Crystal & Space group & Method & Remark & Result \\
\hline
CuIn$_3$Sb$_2$S$_2$ & P-4m2 & DFT-PBEsol & - & unit cell volume (Z = 1) 216.6 Å³; volume per atom 27.07 Å³ \\
TaO & P4/nmm & DFT-PBEsol & - & conventional cell volume 45.08 Å³; number of formula units Z 2 \\
K$_2$NiH$_6$ & P-3m1 & DFT-r2SCAN & - & cell volume 119.4 Å³; number of atoms in the cell 9 \\
Ti2Ta4N3 & Cm & PET-OMAD-S (machine-learned potential) & - & cell volume V 228.8 Å³; number of formula units Z 2 \\
Na2MgSnS4 & C2 & r2SCAN+rVV10 & - & unit-cell volume (Z = 2) 360.6 Å³ \\
4H-stannic sulfide & - & DFT (LDA) & - & cell volume 129.7 Å³; number of formula units Z 2 \\
ZrSnSe3 & P21/m & rev-vdW-DF2 & - & volume of the conventional unit cell (10 atoms) 274.8 Å³ \\
Kr (krypton) & Im-3m & HSE06+D3 & - & cell volume V 111.1 Å³; number of atoms in the cell 2 \\
LiIn$_4$F$_5$ & I4/m & r2SCAN+rVV10 & - & cell volume V (20 atoms) 323.2 Å³ \\
RhAsS & Pmn2$_1$ & DFT-PBEsol & - & volume of the unit cell (6 atoms) 98.63 Å³ \\
WVS2Se2 & P-6m2 & PBE+D3(BJ) & - & unit cell volume 109.6 Å³; number of atoms in the cell 6 \\
Mn3P & Cmcm & PET-OMat-S (machine-learned potential) & not the ground state & unit cell volume (Z = 4) 183.5 Å³; volume per atom 11.47 Å³ \\
TaNi$_3$Ir$_4$ & I4/mmm & DFT-r2SCAN & - & unit cell volume (Z = 2) 213.0 Å³ \\
MgHgGe2As4 & I-4 & AM05 & - & unit-cell volume 400.4 Å³; number of formula units Z 2 \\
BaSrZn2Bi4 & I4mm & r2SCAN+rVV10 & - & cell volume (16 atoms) 486.6 Å³; volume per atom 30.41 Å³ \\
Mn$_3$O$_4$ (trimanganese tetroxide) & C2/m & r2SCAN+U & - & volume of the unit cell (28 atoms) 312.5 Å³; volume per atom 11.16 Å³ \\
vacancy-ordered double perovskite rubidium hexabromostannate(IV) & - & DFT-PBEsol & - & unit cell volume 1199 Å³; number of formula units Z 4 \\
CoPd3 & I4/mmm & DFT-r2SCAN & - & unit cell volume 228.2 Å³; number of formula units Z 4; volume per atom 14.26 Å³ \\
BaAl$_2$SiSn & P3m1 & r2SCAN+SOC & - & volume of the unit cell 135.2 Å³; number of formula units Z 1 \\
Zr$_6$CoPd & I4/mmm & DFT-r2SCAN & - & volume of the conventional unit cell 325.8 Å³; number of formula units Z 2 \\
rock-salt HgSe & Fm-3m & DFT (LDA) & - & cell volume (Z = 4) 177.8 Å³; volume per atom 22.23 Å³ \\
RuCrSr$_2$O$_6$ & C2/m & r2SCAN+U & - & unit-cell volume (20 atoms) 235.4 Å³ \\
Ag$_2$HgGeSe$_4$ & I-4 & DFT-r2SCAN & - & unit cell volume 426.2 Å³; number of formula units Z 2 \\
Fe2O(BO3) & P21/c & r2SCAN+U & - & cell volume V 278.9 Å³; number of atoms in the cell 28; volume per atom 9.960 Å³ \\